DFT results

Calculations on ordered Mg1.5Zn0.5Pd (space group P4/mmm) with r2SCAN meta-GGA yield an energy above the convex hull of 30 meV atom⁻¹, an energy of cohesion of 2.99 eV/atom, a D(E_F) of 0.33 per eV per atom, a band-structure Sommerfeld coefficient γ_band of 2.31 mJ/(mol K²) and a ρ_calc of 6.00 g cm⁻³.
With r2SCAN+rVV10, we obtain for ClO2BF4 (space group Cc) a phonon contribution to the entropy (T = 50 K) of 22.4 J/(mol K), a phonon contribution to the entropy (T = 100 K) of 64.0 J/(mol K), a phonon contribution to the entropy (T = 200 K) of 130.4 J/(mol K), a phonon contribution to the entropy (T = 298 K) of 180.8 J/(mol K), a phonon contribution to the entropy (T = 600 K) of 291.2 J/(mol K) and a phonon contribution to the entropy (T = 1000 K) of 384.0 J/(mol K).
With r2SCAN meta-GGA, we obtain for Am3CuGeS7 (space group P63) an energy above the convex hull of 0.0 meV atom⁻¹, an energy of cohesion of 4.38 eV/atom, a D(E_F) of 0.42 per eV per atom, a band-structure Sommerfeld coefficient γ_band of 11.9 mJ/(mol K²), a ρ_calc of 7.02 g cm⁻³ and a formation energy with SOC of -1.468 eV/atom.
Calculations on Hg2Cu2SiSe5 (space group P-4) with PET-MAD, harmonic, on a structure that the potential relaxed and DFT didn't yield an upper-to-lower edge frequency ratio of the lowest phonon band gap (machine-learning potential, 1 if no gap) of 1.56, a MLIP zero-point energy E_ZPE of 26.7 meV atom⁻¹ and a MLIP vibrational entropy S_vib at 298 K of 412 J/(mol K).